1. Nb4SiSeS3 (I4/mcm): r²SCAN unit cell volume (72 atoms) 2341 Å³
2. WSTe (P-6m2): LDA unit cell volume (6 atoms) 121.2 Å³